Calculations on CsAgMnBr<sub>4</sub> (space group P2<sub>1</sub>/m) with r²SCAN with spin–orbit coupling yield a magnetic anisotropy constant of 0.051 MJ/m³ and a magnetic anisotropy energy of 0.071 meV per magnetic atom.
With r²SCAN with spin–orbit coupling, we obtain for CaMgVF<sub>6</sub> (space group P-31c) a magnetic anisotropy constant of 0.039 MJ/m³, a magnetic anisotropy energy of 0.028 meV per magnetic atom and a spin magnetisation of 0.30 T.
Calculations on La<sub>3</sub>FeAl<sub>3</sub>Si<sub>2</sub> (space group P-62m) with r²SCAN with spin–orbit coupling yield a magnetic anisotropy constant of -0.55 MJ/m³ and a magnetic anisotropy energy of -0.68 meV per magnetic atom.
With r²SCAN with spin–orbit coupling, we obtain for Ta<sub>6</sub>CrFe<sub>5</sub> (space group Cmmm) a magnetic anisotropy constant of 1.15 MJ/m³, a magnetic anisotropy energy of 0.25 meV per magnetic atom, a magnetic anisotropy field of 10 T, a magnetic hardness parameter of 4.30, a bound on the energy product of 16 kJ/m³ and a spin magnetisation of 0.28 T.